At the optB86b-vdW level, Lu2Sc2S4Br3Cl in Fmm2, #42 (remark: doubtful: it includes the strain energy of another functional's geometry) shows a ΔE_mix vs. Pmm2 LuScS2Br2 and Pmm2 LuScS2Cl2 of 2.881 meV/atom.